First-principles data

CrB-type vanadium monoboride (VB), biaxially strained by +2.4% in the (100) plane, cell otherwise fixed / PBEsol+DMFT / coefficient of the T-linear term in the electronic heat capacity: 1.908 mJ/(mol K²)
SrAu₁₀Zn₂ [Fmmm] / r2SCAN, harmonic / r2SCAN ratio of the top to the bottom of the first phonon gap (1 if gapless): 1 / zero-point energy E_ZP from r2SCAN phonons: 16.4 meV per atom / r2SCAN vibrational entropy at 298 K: 654 J/(mol K)
EuCrAmSnO₆ [F4̄3m] / r2SCAN+U / D(E_F): 1.00 per eV per atom / bare Sommerfeld coefficient: 23.5 mJ/(mol K²) / density: 8.87 g/cm^3 / formation energy E_f calculated with spin–orbit coupling (SOC): -2.631 eV atom⁻¹ / DOS at E_F with SOC: 1.12 per eV per atom
CaAuGe [Imm2] / r²SCAN / ΔE_hull: 0.0 meV per atom / E_coh per atom: 3.91 eV atom⁻¹ / D(E_F): 0.27 per eV per atom / bare Sommerfeld coefficient: 1.89 mJ/(mol K²) / density: 8.18 g/cm^3 / formation energy E_f calculated with spin–orbit coupling (SOC): -0.799 eV atom⁻¹
Pt₅Ge₂ [C2/c] / r²SCAN / ΔE_hull: 92 meV per atom / E_coh per atom: 5.44 eV atom⁻¹ / D(E_F): 0.39 per eV per atom / bare Sommerfeld coefficient: 6.44 mJ/(mol K²) / density: 16.73 g/cm^3 / formation energy E_f calculated with spin–orbit coupling (SOC): -0.237 eV atom⁻¹
CoPt₃Ni₂Si₃ [Imm2] / PBEsol+DMFT / coefficient of the T-linear term in the electronic heat capacity: 17.640 mJ/(mol K²)
CePtSbH [P3m1] / r²SCAN / ΔE_hull: 0.0 meV per atom / E_coh per atom: 4.65 eV atom⁻¹ / D(E_F): 0.36 per eV per atom / bare Sommerfeld coefficient: 3.36 mJ/(mol K²) / density: 10.03 g/cm^3 / formation energy E_f calculated with spin–orbit coupling (SOC): -1.012 eV atom⁻¹
Ti₂PSe₂, 2D sheet, parallel bilayer, Se-on-Ti stacking / PBEsol+DMFT / coefficient of the T-linear term in the electronic heat capacity: 5.260 mJ/(mol K²)
BaVNiP₂ [I4̄m2] / r²SCAN / ΔE_hull: 0.0 meV per atom / E_coh per atom: 4.67 eV atom⁻¹ / D(E_F): 0.28 per eV per atom / bare Sommerfeld coefficient: 3.35 mJ/(mol K²) / density: 5.27 g/cm^3
Rh₃CuAl₂ [P4/mmm] / PBEsol+DMFT / coefficient of the T-linear term in the electronic heat capacity: 7.476 mJ/(mol K²)
double perovskite Ca₂CrSbO₆ / r2SCAN+U / lattice vibrational entropy at 50 K: 6 J/(mol K) / lattice vibrational entropy at 100 K: 34 J/(mol K) / lattice vibrational entropy at 200 K: 109 J/(mol K) / lattice vibrational entropy at 298 K: 178 J/(mol K) / lattice vibrational entropy at 600 K: 328 J/(mol K) / lattice vibrational entropy at 1000 K: 449 J/(mol K)
MnNi₄ [I4/m] / r²SCAN / ΔE_hull: 54 meV per atom / E_coh per atom: 4.48 eV atom⁻¹ / D(E_F): 0.73 per eV per atom / bare Sommerfeld coefficient: 8.65 mJ/(mol K²) / density: 8.66 g/cm^3
HgCd₂Se₃ [Cc] / r2SCAN+rVV10 / lattice vibrational entropy at 50 K: 64.8 J/(mol K) / lattice vibrational entropy at 100 K: 129.6 J/(mol K) / lattice vibrational entropy at 200 K: 219.0 J/(mol K) / lattice vibrational entropy at 298 K: 276.0 J/(mol K) / lattice vibrational entropy at 600 K: 378.6 J/(mol K) / lattice vibrational entropy at 1000 K: 454.8 J/(mol K)
Ir2Ga [P2/m] / r²SCAN / ΔE_hull: 32 meV per atom / E_coh per atom: 5.96 eV atom⁻¹ / D(E_F): 0.44 per eV per atom / bare Sommerfeld coefficient: 3.12 mJ/(mol K²) / density: 17.89 g/cm^3 / formation energy E_f calculated with spin–orbit coupling (SOC): -0.245 eV atom⁻¹
Sr4MgSi2N6 [Fddd] / r²SCAN / lattice vibrational entropy at 50 K: 21 J/(mol K) / lattice vibrational entropy at 100 K: 75 J/(mol K) / lattice vibrational entropy at 200 K: 183 J/(mol K) / lattice vibrational entropy at 298 K: 272 J/(mol K) / lattice vibrational entropy at 600 K: 463 J/(mol K) / lattice vibrational entropy at 1000 K: 619 J/(mol K)
La₂PdCu₃P₄ [P4̄m2] / r²SCAN / ΔE_hull: 31 meV per atom / E_coh per atom: 4.59 eV atom⁻¹ / D(E_F): 0.30 per eV per atom / bare Sommerfeld coefficient: 7.2 mJ/(mol K²) / density: 6.81 g/cm^3